Cd3HgSeS3 [Amm2]
functional: PBEsol+D3
remark: doubtful: the gap is so narrow that the bands may be inverted
CBM effective mass: 0.04 m₀

CaAg3 [P63/mmc]
functional: r²SCAN
visible light transmittance of a 10 nm film: 54 %
hyperbolic window width: 0.00 eV
absorptive part ε_2 of the interband dielectric function averaged from 800 to 2500 nm: 37

V3Rh2Pt [P4/mmm]
functional: r²SCAN
nearest-neighbour V–Rh distance: 2.64 Å
shortest Pt–Pt bond length: 2.72 Å

amorphous Ni56Y36Si8
functional: r²SCAN
remark: a learned potential made the glass; this method failed its lab check
κ_total(600 K): 8.38 W/mK

WMoSe2S2 [P3m1], at 300 K
functional: r2SCAN+rVV10
third-order anharmonic force in classically sampled thermal configurations as a percent of the harmonic force: 12
four-phonon percentage of the total scattering rate of heat-carrying phonons: 3
coherences' conductivity κ_C as a percentage of total lattice thermal conductivity: 0.00

BaPdRhO6 [P312]
functional: r2SCAN + SOC
orbital magnetic moment of palladium with spins along c: 0.009 μB
orbital magnetic moment of oxygen with spins along c: 0.008 μB
Pd orbital magnetic moment (spin quantization axis along [1 −1 0]): 0.010 μB

Sr2RhPtZn [Imm2]
functional: r²SCAN
formation energy from the elements: -0.62 eV/atom

Ta2NbRu3 [Pmma]
functional: r²SCAN
principal EFG component V_zz at the Ta site: -3.05 ×10²¹ V/m²
EFG asymmetry (Ta): 0.53
modulus of the tantalum nuclear quadrupole coupling e²Qq/h: 234 MHz
highest NQR transition frequency for Ta: 48.7 MHz
principal EFG component V_zz at the Nb site: 2.13 ×10²¹ V/m²
EFG asymmetry (Nb): 0.48

Ca2Rh3ZnAs4 [P-4m2]
functional: r²SCAN
ρλ along the worst axis: 37.0 ×10⁻¹⁶ Ω m²

FeTi2O5 [Cmcm]
functional: HSE
maximum spin magnetic moment on a single atom: 3.550 μB

TaV2In [P4/mmm]
functional: r²SCAN
largest local moment: 2.15 μB
μ_0M_s: 0.00 T
magnitude of the spin polarization at the Fermi level: 0.00 %
ferromagnetic stabilization energy relative to the lowest competing magnetic order: -206 meV per magnetic atom

C2H4N6O2 [C2/c]
functional: r2SCAN+rVV10
calculated energy band gap: 2.01 eV

VCrRuGa [F-43m]
functional: r²SCAN
imaginary dielectric function ε_2 (interband only) at 0.5 eV: 34
imaginary dielectric function ε_2 (interband only) at 0.75 eV: 18
imaginary dielectric function ε_2 (interband only) at 1 eV: 14
imaginary dielectric function ε_2 (interband only) at 1.25 eV: 12
imaginary dielectric function ε_2 (interband only) at 1.5 eV: 22
imaginary dielectric function ε_2 (interband only) at 2 eV: 22

Zn2In2Se5 [C2]
functional: r2SCAN+rVV10
crystal density: 5.38 g/cm³
energy above the lowest-energy combination of other phases: 7 meV per atom
E_coh per atom: 3.21 eV/atom

(001)-oriented Sc2CuAl surface [P4/mmm], top layer Cu, then Sc and, on the other side, top layer Sc, then Al
functional: r²SCAN
surface energy averaged over both terminations: 1.81 J m⁻²
mean tensile surface stress τ (in-plane average): 1.9 N/m

RbMo2O4 [P-1]
functional: r²SCAN
weighted surface energy of the Wulff shape: 0.67 J m⁻²
area fraction of the dominant facet family in the Wulff shape: 47 %
flatness of the minimum-surface-energy crystal shape: 2.25
elongation of the equilibrium crystal habit: 1.27
sphericity of the Wulff shape: 0.78
formation energy at a particle size of 5 nm: -1.965 eV/atom

NdTeCl [P4/nmm]
functional: r2SCAN+rVV10 shifted to the HSE06 gap
static refractive index n(0): 2.84
electronic contribution to the dielectric constant: 8.06
n at 589 nm: 3.12
Δn(λ → ∞): 0.217
birefringence at 589 nm: 0.300
optical absorption edge at 1 μm⁻¹ (direct transitions only): 1.35 eV

MgAu2O4 [I41/a], holes in the valence band
functional: r2SCAN + SOC
S at carrier concentration 1e+18 cm⁻³ and T = 900 K: 803 μV K⁻¹
S at carrier concentration 1e+19 cm⁻³ and T = 900 K: 604 μV K⁻¹
S at carrier concentration 1e+20 cm⁻³ and T = 900 K: 406 μV K⁻¹
S at carrier concentration 1e+21 cm⁻³ and T = 900 K: 204 μV K⁻¹

Au2P2Se6 [C2/m]
functional: r2SCAN+rVV10
perceptual lightness L*: 60
colour parameter a*: -4
yellowness (b*): 2
CIELAB chroma: 5

HoAuGe [P63mc], holes in the valence band
functional: HSE
(S²σ/τ)_max at T = 300 K: 1.1 ×10¹⁰ W/(m K² s)
(S²σ/τ)_max at T = 600 K: 4.9 ×10¹⁰ W/(m K² s)
(S²σ/τ)_max at T = 900 K: 11 ×10¹⁰ W/(m K² s)

L10 TaIr, +1% uniaxial strain along [100]
functional: r²SCAN
lowest zone-center optical phonon frequency (negative if imaginary): 122.3 cm^-1

SrLa2Rh9 [R-3m], v_Rh^{×} (site 1 of 3), 36-atom cell
functional: GGA-PBEsol
density of states within about 0.4 eV of the Fermi energy: 1.057 states/eV per atom

ScPt6Al [P4/mmm]
functional: r²SCAN
reflectance dip wavelength: 700 nm
reflectivity at the bottom of the spectral dip: 53 %

MgAl2Se4 [I-42m]
functional: r2SCAN and r2SCAN+rVV10
electronic contribution to the dielectric constant: 5.01
ε_ionic: 2.43
index of refraction: 2.24
birefringence δ: 0.073
normal-incidence reflectance below the band gap: 0.146
electronic contribution to the polarizability: 23.8 Å³ per formula unit

TiTa2Nb6 [C2/m]
functional: r²SCAN
volume: 17.9 Å³ per atom

K4BeP2 [R-3m]
functional: r2SCAN+rVV10
shear modulus μ: 8.9 GPa
elastic modulus (E): 23.3 GPa
Poisson ratio: 0.31
crystal density: 1.71 g/cm³
B: 20.0 GPa
universal anisotropy index (5G_V/G_R + K_V/K_R − 6): 2.1

K2AcLaO4 [P2/m]
functional: DD-r2SCANH
calculated E_g^dir: 6.320 eV

ScNiIn5 [P4/mmm]
functional: r²SCAN
free-carrier plasma energy without interband screening: 5.14 eV
lowest of the three principal unscreened plasma energies: 3.93 eV
energy of the lowest-lying plasmon: 12.28 eV
localised surface plasmon Q factor (−ε_1/ε_2) for 633 nm light: 0.12
fraction of incident sunlight absorbed by an opaque specimen: 36 %
visible light transmittance of a 10 nm film: 15 %

Cu2HgO4 [I41/amd]
functional: r²SCAN
modulus of the oxygen nuclear quadrupole coupling e²Qq/h: 4.80 MHz
highest NQR transition frequency for O: 1.43 MHz

NaNpF6 [Fm-3m]
functional: r2SCAN+U
energy above the hull (EAH): 0.0 meV per atom
crystal density: 3.79 g/cm³

Pb3GeS4 [I4/mmm]
functional: r2SCAN+rVV10
volume: 24.7 Å³ per atom

Ba8IrPt2 [C2/m]
functional: r²SCAN
elastic stiffness constant C46: 0.9 GPa